rock-salt KH(100) with a cubic LaSb(100) overlayer
functional: r²SCAN+rVV10
shortest interfacial contact distance: 2.59 Å
interface dipole Δ: 2.63 eV

cubic ZnSe(110) with a rhombohedral BiFeO3(11-20) overlayer
functional: r²SCAN+rVV10
shortest interfacial contact distance: 1.96 Å
interface dipole Δ: -0.719 eV

tetragonal AgInSe2(101) with a trigonal SiO2(10-10) overlayer
functional: r²SCAN+rVV10
shortest interfacial contact distance: 2.02 Å

P63/mmc NiAs(10-10) on Pcca BiGaO3(100), fit 2
functional: r²SCAN+rVV10
shortest interfacial contact distance: 1.82 Å
interface dipole Δ: 1.32 eV

rhombohedral GeTe(11-20) with a hexagonal Ti2GaC(10-10) overlayer
functional: r²SCAN+rVV10
shortest interfacial contact distance: 2.01 Å
interface dipole Δ: -0.57 eV

rhombohedral InGaZnO4(11-20) with an orthorhombic Cu2GeTe3(010) overlayer
functional: r²SCAN+rVV10
shortest interfacial contact distance: 1.95 Å
interface dipole Δ: 0.0613 eV

I4/mmm MoSi2(001) on Fm-3m CaO(100)
functional: r²SCAN+rVV10
shortest interfacial contact distance: 1.71 Å
interface dipole Δ: 2.70 eV

cubic Ge(111) with a hexagonal NiAs(10-10) overlayer
functional: r²SCAN+rVV10
shortest interfacial contact distance: 2.41 Å
interface dipole Δ: 0.36 eV